DFT results

According to DFT-r2SCAN, Al5C3N (space group P6_3mc) has an isochoric specific heat at 298 K of 0.785 J/(g K). At the DFT-r2SCAN level, Sr2AgBiO6 (space group P2_1/c) shows an isochoric specific heat at 298 K of 0.349 J/(g K). According to r2SCAN+rVV10, rock-salt BaTe (space group Fm-3m) has an isochoric specific heat at 298 K of 0.186 J/(g K). At the DFT-r2SCAN level, K3Rh(C2O4)2Cl2·4H2O (space group C2/m) shows an isochoric specific heat at 298 K of 0.864 J/(g K). According to DFT-r2SCAN, Li2(BF4)F (space group I4_1/amd) has an isochoric specific heat at 298 K of 1.20 J/(g K). At the DFT-r2SCAN level, CaSO4 (space group P6_422) shows an isochoric specific heat at 298 K of 0.723 J/(g K). At the r2SCAN+rVV10 level, KCuTe (space group P6_3/mmc) shows an isochoric specific heat at 298 K of 0.316 J/(g K). According to r2SCAN+rVV10, BaMnSe2 (space group P2_1/c) has an isochoric specific heat at 298 K of 0.275 J/(g K). According to DFT-r2SCAN, La4SiO8 (space group Pnma) has an isochoric specific heat at 298 K of 0.360 J/(g K). According to r2SCAN+rVV10, Cd2Sn2AsP3 (space group C2) has an isochoric specific heat at 298 K of 0.291 J/(g K). At the DFT-r2SCAN level, AgCd2GaS4 (space group I-42m) shows an isochoric specific heat at 298 K of 0.345 J/(g K). At the DFT-r2SCAN level, CuCdF4 (space group I4/mcm) shows an isochoric specific heat at 298 K of 0.514 J/(g K).